According to r2SCAN, BaAgGaF$_6$ [P312] (remark: has imaginary modes) has a frequency of the most unstable phonon mode of -45 1/cm and a maximum phonon frequency of 530 1/cm.
According to r2SCAN, Ba2YF7 [C2/c] (remark: has imaginary modes) has a frequency of the most unstable phonon mode of -17 1/cm, a maximum phonon frequency of 438 1/cm and a maximum ω$_{LO}$(Γ) of 438 1/cm.
At the r²SCAN+rVV10 level, InSnF$_3$ [Cm] (remark: has imaginary modes) shows a frequency of the most unstable phonon mode of -31 1/cm, a maximum phonon frequency of 478 1/cm and a maximum ω$_{LO}$(Γ) of 478 1/cm.
According to r²SCAN+rVV10, InAlSe$_2$ [C2/c] (remark: has imaginary modes) has a frequency of the most unstable phonon mode of -23 1/cm and a maximum phonon frequency of 426 1/cm.
According to r²SCAN+rVV10, Na2Sn(OH)6 [R-3] (remark: has imaginary modes) has a frequency of the most unstable phonon mode of -70 1/cm, a maximum phonon frequency of 3773 1/cm and a maximum ω$_{LO}$(Γ) of 3773 1/cm.
According to r2SCAN, LuBi$_3$O$_6$ [R$\bar{3}$] (remark: has imaginary modes) has a frequency of the most unstable phonon mode of -46 1/cm and a maximum phonon frequency of 653 1/cm.
At the r2SCAN level, hexagonal WO$_3$ [P6/mmm] (remark: has imaginary modes) shows a frequency of the most unstable phonon mode of -308 1/cm and a maximum phonon frequency of 1043 1/cm.
According to r²SCAN+U, Ag$_2$NiInF$_7$ weberite (remark: has imaginary modes) has a frequency of the most unstable phonon mode of -44 1/cm and a maximum phonon frequency of 566 1/cm.